{"formula": "AgInSb2", "sg": "P-6m2", "xc": "MACE-MPA-0 (machine-learned potential)", "cell volume V (8 atoms) [Å³]": 217.9, "volume per atom [Å³]": 27.24}
{"formula": "BaPb2Te3", "sg": "P-3m1", "xc": "LDA", "cell volume V [Å³]": 211.8, "number of atoms in the cell": 6}
{"formula": "SnZn3Se2STe", "sg": "Cm", "xc": "PBEsol", "cell volume V (16 atoms) [Å³]": 394.2, "volume per atom [Å³]": 24.64}
{"formula": "Au2ZnSiS2Te2", "sg": "C2", "xc": "HSE06", "cell volume V (Z = 2) [Å³]": 429.8}
{"formula": "ordered Na0.5K0.5Cl", "sg": "R-3m", "xc": "PET-OMat-S (machine-learned potential)", "cell volume V (hexagonal axes, 12 atoms) [Å³]": 330.6}
{"formula": "xenotime-type ScPO4", "xc": "r2SCAN+rVV10", "cell volume V [Å³]": 249.6, "number of formula units Z": 4}
{"formula": "Hf2Zr2Hg2C3", "sg": "P-3m1", "xc": "r²SCAN", "cell volume V [Å³]": 143.9, "number of atoms in the cell": 9}
{"formula": "La3Se4", "sg": "I-43d", "xc": "HSE06+D3", "cell volume V [Å³]": 703.6, "number of atoms in the cell": 28, "volume per atom [Å³]": 25.13}
{"formula": "Co6Al3Ga5", "sg": "Pm", "xc": "PBEsol", "cell volume V [Å³]": 176.7, "number of formula units Z": 1, "volume per atom [Å³]": 12.62}
{"formula": "HfAg5Sn2", "sg": "Pmm2", "xc": "vdW-DF-C09", "cell volume V [Å³]": 151.6, "number of atoms in the cell": 8, "volume per atom [Å³]": 18.94}
{"formula": "SiGe7", "sg": "P-43m", "xc": "PBEsol", "cell volume V [Å³]": 179.4, "number of formula units Z": 1}
{"formula": "LuCr2Ga", "sg": "Fm-3m", "xc": "r2SCAN+rVV10", "cell volume V (16 atoms) [Å³]": 273.8, "volume per atom [Å³]": 17.11}
{"formula": "FeB2", "sg": "P2_13", "xc": "r²SCAN", "cell volume V [Å³]": 94.92, "number of atoms in the cell": 12}
{"formula": "Zr2TiS3Se3", "sg": "R3", "xc": "PBE+D3(BJ)", "cell volume V (hexagonal axes) [Å³]": 590.4, "number of formula units Z": 3, "volume per atom [Å³]": 21.87}
{"formula": "Ag5SbSe4", "sg": "Cmc2_1", "xc": "r2SCAN+rVV10", "cell volume V (40 atoms) [Å³]": 912.4}
{"formula": "La2NSF", "sg": "C2/m", "xc": "PET-MAD-S 1.6 (machine-learned potential)", "cell volume V [Å³]": 431.2, "number of atoms in the cell": 20, "volume per atom [Å³]": 21.56}
{"formula": "Pb2Y2ZnW2O12", "sg": "R-3", "xc": "r²SCAN", "cell volume V (hexagonal axes, 57 atoms) [Å³]": 721.1}
{"formula": "C7H8Cl2O4", "sg": "C2", "xc": "HSE06+D3", "cell volume V (Z = 4) [Å³]": 953.3}
{"formula": "Al3Ge", "sg": "Fm-3m", "xc": "PET-OMat-S (machine-learned potential)", "cell volume V [Å³]": 281.7, "number of formula units Z": 4}
{"formula": "YLu5Al2O2", "sg": "I4/mmm", "xc": "MACE-MPA-0 (machine-learned potential)", "cell volume V (20 atoms) [Å³]": 410.1, "volume per atom [Å³]": 20.50}
{"formula": "CdO", "sg": "P4_2/mnm", "xc": "PBE+D4", "cell volume V (Z = 4) [Å³]": 139.9}
{"formula": "TiTc3Ir3B3", "sg": "P63mc", "xc": "r²SCAN", "cell volume V [Å³]": 238.0, "number of formula units Z": 2}
{"formula": "LiMgF3", "sg": "Pnma", "xc": "r²SCAN", "cell volume V (Z = 4) [Å³]": 196.2}
{"formula": "Sc2O3", "sg": "P6/mmm", "xc": "PBE", "cell volume V (Z = 1) [Å³]": 75.12}
{"formula": "NbVO5", "sg": "P2_1/c", "xc": "r2SCAN+U", "cell volume V [Å³]": 910.6, "number of formula units Z": 8, "volume per atom [Å³]": 16.26}
{"formula": "BiTeF", "sg": "P3m1", "xc": "rVV10", "cell volume V [Å³]": 77.50, "number of atoms in the cell": 3}
{"formula": "alpha-Sn", "sg": "Fd-3m", "xc": "vdW-DF-cx", "cell volume V [Å³]": 281.1, "number of atoms in the cell": 8}
{"formula": "CaCu2As2", "sg": "P4/nmm", "xc": "PBEsol", "cell volume V [Å³]": 172.6, "number of formula units Z": 2, "volume per atom [Å³]": 17.26}
{"formula": "TbSbTe3", "sg": "R3m", "xc": "r2SCAN+rVV10", "cell volume V (hexagonal axes, Z = 3) [Å³]": 501.4, "volume per atom [Å³]": 33.43}
{"formula": "HfSiC2", "sg": "P3m1", "xc": "r²SCAN", "cell volume V (16 atoms) [Å³]": 209.0}
{"formula": "Ca3Mg2Ga4", "sg": "C2/m", "xc": "r²SCAN", "cell volume V [Å³]": 432.4, "number of formula units Z": 2}
{"formula": "Y2CuHfO6", "sg": "C2/m", "xc": "r²SCAN", "cell volume V [Å³]": 260.8, "number of formula units Z": 2, "volume per atom [Å³]": 13.04}